Pt2Cu3 (P-3m1, no. 164)
functional: PBEsol
a: 4.123 angstrom
unit cell dimension c: 5.025 angstrom
ρ: 13.03 g/cm3
mean distance to the closest neighbouring atom: 2.463 angstrom

Ru2AlSi (P4/mmm, no. 123), 1 + 1 superlattice
functional: PBEsol
phonon-induced electrical resistivity parallel to the basal plane at room temperature: 6.421 micro-ohm cm
phonon contribution to the c-axis resistivity at room temperature: 7.392 micro-ohm cm
EPC constant λ: 0.313
conduction-electron mean free path at room temperature: 15.98 nm

KMnFeF6 (Pmmm, no. 47)
functional: r²SCAN linear response, Monte Carlo
antiferromagnetic ordering temperature T_N from linear-response exchange parameters: 427 K

ThMoCN2 (Cc, no. 9)
functional: r2SCAN
ρ: 9.03 g/cm3
cohesive energy E_c: 6.55 eV atom⁻¹

Cu2Ni3O8 (R-3m, no. 166)
functional: r²SCAN+U
remark: the magnetic order is undecided
largest atom-resolved magnetic moment: 0.57 Bohr magnetons
saturation magnetisation μ_0M_s: 0.10 T
modulus of the electron spin polarization P(E_F): 35 %

GeSi3O8 (C2, no. 5)
functional: r2SCAN
ρ: 2.75 g/cm3
formation energy ΔE_cp relative to the most competing phases: 29 meV atom⁻¹
cohesive energy E_c: 6.08 eV atom⁻¹

AuGe (P63/mmc, no. 194)
functional: r2SCAN
enthalpy of formation: 0.12 eV atom⁻¹

KNa2CuO2 (C2/m, no. 12)
functional: r²SCAN+rVV10
ρ: 3.16 g/cm3
cohesive energy E_c: 3.42 eV atom⁻¹

KNi4Se4 (Cmmm), double counting: fixed, kelvin: 600
functional: PBEsol+DMFT at 600 K with a fixed double counting, paramagnetic
gap in the paramagnetic DMFT spectral function: 0.0 eV
DMFT quasiparticle mass enhancement m*/m_b: 1.6
linear specific-heat coefficient γ (DMFT, per f.u.): 47.9 mJ/(mol K²)
maximum persistent local magnetic moment along one axis in the paramagnetic state (DMFT): 0.3 Bohr magnetons
max. local √⟨m_z²⟩ (DMFT): 1.08 Bohr magnetons

LiV3O6 (P1, no. 1)
functional: r²SCAN+U
largest atom-resolved magnetic moment: 1.11 Bohr magnetons
saturation magnetisation μ_0M_s: 0.48 T
energy change from FM to the most stable non-FM ordering: 28 meV per magnetic atom

In2AlAs3 (I-4m2, no. 119)
functional: PBEsol
ρ: 5.064 g/cm3
mean distance to the closest neighbouring atom: 2.553 angstrom
a: 4.209 angstrom
unit cell dimension c: 17.82 angstrom
mean distance d_avg of the 4 nearest atoms from the As site: 2.577 angstrom

body-centered cubic K, at 1 GPa
functional: PBEsol
electronic DOS in a window of about ±0.2 eV centered on the Fermi energy: 0.692 states/eV per atom
mean Fermi speed: 8.330 10⁵ m/s
unscreened plasma energy averaged over polarisation directions: 4.512 eV
(ρλ)_avg over directions: 19.32 10⁻¹⁶ Ω m²
observed: K (Im-3m) at ambient pressure: plasma energy = 3.9 eV

perovskite CsCaH3 (Pm-3m, no. 221)
functional: PBE
ρ: 2.96 g/cm3
cohesive energy E_c: 2.28 eV atom⁻¹

AcRhF6 (R-3, no. 148), temperature: 300
functional: r2SCAN
lattice thermal conductivity along the most conductive direction at room temperature (BTE, r2SCAN): 4.12 W/mK
κ_lat along the lowest-conductivity axis (T = 300 K, r²SCAN): 2.90 W/mK
κ_L,max/κ_L,min (r2SCAN, 300 K): 1.4
isotopically pure average lattice thermal conductivity at room temperature (r2SCAN, BTE): 3.30 W/mK
average frequency-normalised phonon broadening at room temperature at the r2SCAN level: 2.3 %
r2SCAN BTE coherent share of κ_lat at room temperature: 8 %

tetragonal perovskite PbVO3
functional: PBE
calculated smallest valence-to-conduction band separation at the same k-point: 0.68 eV

ZrFe4P2 (P42/mnm, no. 136), double counting: fixed, kelvin: 600
functional: PBEsol+DMFT at 600 K with a fixed double counting, paramagnetic
gap in the paramagnetic DMFT spectral function: 0.0 eV
DMFT quasiparticle mass enhancement m*/m_b: 2.1
linear specific-heat coefficient γ (DMFT, per f.u.): 70.9 mJ/(mol K²)
maximum persistent local magnetic moment along one axis in the paramagnetic state (DMFT): 0.9 Bohr magnetons
max. local √⟨m_z²⟩ (DMFT): 1.96 Bohr magnetons

Ti3As4Se2S4 (P-3m1, no. 164)
functional: r2SCAN
volume per atom: 22.4 A^3/atom

Pb2SSe (P3m1)
functional: PET-OMat-S (machine-learned potential)
minimum optical phonon frequency ω_min at the Γ point (imaginary modes negative): 36.77 1/cm

GaAl2P3 (Imm2, no. 44)
functional: PBEsol
remark: without LO-TO splitting
maximum zone-center phonon frequency (no LO-TO splitting): 440 1/cm

Mg5CuSn3 (P3m1)
functional: r²SCAN, from the optical spectrum
intraband plasma frequency: 3.32 eV

CsSbAsF7 (P-1, no. 2)
functional: r2SCAN
net spin moment: 0.00 μB per atom

RbKSe (Pnma, no. 62)
functional: a learned potential, on a structure that the potential relaxed and DFT didn't
V_MLIP (MLIP-relaxed geometry, not DFT-relaxed): 35.86 A^3/atom
E_f (MLIP energy and geometry, not DFT-relaxed): -1.214 eV atom⁻¹
machine-learned force field energy above the hull of competing phases (MLFF-optimised geometry, not optimised by DFT): 56 meV atom⁻¹

Tl-1201 (TlSr2CuO5)
functional: r²SCAN+rVV10
α_sol (flat surface): 73 %
localized surface plasmon resonance quality factor −ε_1/ε_2 at 633 nm: 0.00
R(633 nm): 21 %

α-B (R-3m, no. 166), -2.4% biaxial strain in the (10-10) plane, other dimensions held
functional: r2SCAN
remark: doubtful
m_e*: 1.15 m_e
observed: unstrained B (β-rhombohedral, R-3m): electron mass = 4.5 m_e